DFT results

- α-Hg3S2Cl2 (space group I213): r2SCAN+rVV10 conventional cell volume (28 atoms) 714.8 Å³
- rhombohedral In5P2As2Sb (space group R3m, rhombohedral): DFT-LDA cell volume (hexagonal axes, 30 atoms) 837.4 Å³
- orthorhombic WPt2Co (space group Ama2, orthorhombic): SevenNet-0 (machine-learned potential) unit-cell volume (16 atoms) 232.1 Å³
- monoclinic SiGe (space group Cm, monoclinic): PET-MAD-S 1.6 (machine-learned potential) volume of the unit cell (24 atoms) 513.7 Å³, volume per atom 21.40 Å³
- MgRuPdIn (space group F-43m): PET-OMAD-S (machine-learned potential) conventional cell volume 252.2 Å³, number of atoms in the cell 16, volume per atom 15.76 Å³
- trigonal GePbCSn (space group P3m1, trigonal): GGA-PBEsol unit cell volume 173.9 Å³, number of formula units Z 2, volume per atom 21.74 Å³
- tetragonal Fe2OBr (space group P4/mmm, tetragonal): r2SCAN+rVV10 unit-cell volume (Z = 1) 63.36 Å³
- tetragonal YCo2BSi (space group I4mm, tetragonal): GGA-PBEsol unit-cell volume 125.5 Å³, number of formula units Z 2